First-principles data

When monoclinic Na₃LaSm₂Se₆ (#12) is calculated with r2SCAN+rVV10 (remark: 4f levels left out), the E_above_hull is 2 meV atom⁻¹ and the ρ_calc is 5.08 g cm⁻³.
When cubic Pr₂O₃ (praseodymium(III) oxide) (#206) is calculated with DFT-r2SCAN (remark: 4f levels left out), the E_above_hull is 0.0 meV atom⁻¹ and the ρ_calc is 6.13 g cm⁻³. In experiments on Pr2O3 (Ia-3), the density is 6.34 g/cm³ (bixbyite).
We ran r2SCAN+rVV10 on Co(NH3)6(SeCN)Cl2 (C2/m) and found that its E_above_hull is 3 meV atom⁻¹, its cohesive energy is 3.59 eV/atom and its ρ_calc is 1.98 g cm⁻³.
When Ag2ZnP2O7 (P42/mnm) is calculated with DFT-r2SCAN, the E_above_hull is 19 meV atom⁻¹, the cohesive energy is 4.58 eV/atom and the ρ_calc is 4.81 g cm⁻³.
When Cs3InCl4 (Cmcm) is calculated with r2SCAN+rVV10, the E_above_hull is 34 meV atom⁻¹, the cohesive energy is 3.28 eV/atom and the ρ_calc is 4.05 g cm⁻³.
When Cs2MoBr2Cl4 (I4/mmm) is calculated with r2SCAN+U+rVV10, the E_above_hull is 0.0 meV atom⁻¹ and the ρ_calc is 3.93 g cm⁻³.
We ran r2SCAN+U on CoPO4 (Cmcm) and found that its E_above_hull is 15 meV atom⁻¹ and its ρ_calc is 4.01 g cm⁻³.
We ran r2SCAN+U on rhombohedral Fe₂(CO₃)₃ (#146) and found that its E_above_hull is 55 meV atom⁻¹ and its ρ_calc is 2.91 g cm⁻³.